Simulation summary

Within LDA, CHf2P (R-3m) is found to have a unit cell volume (hexagonal axes, Z = 3) of 173.6 Å³ and a volume per atom of 14.46 Å³. Pd6ScZn (P4/mmm) was studied in r2SCAN, where its unit cell volume (Z = 1) equals 121.0 Å³ and its volume per atom equals 15.13 Å³.